Computed values

PBEsol+DMFT predicts that CoCu5Al (I4mm) has a linear specific heat coefficient γ of 49.595 mJ/(mol K²).
PBEsol+DMFT predicts that Co2Pt2Ni3 (R-3m) has a linear specific heat coefficient γ of 139.30 mJ/(mol K²).
PBEsol+DMFT predicts that FeCo2PtB2 (Fmm2) has a linear specific heat coefficient γ of 86.22 mJ/(mol K²).
PBEsol+DMFT gives Cu3Co (R-3m) a linear specific heat coefficient γ of 11.268 mJ/(mol K²).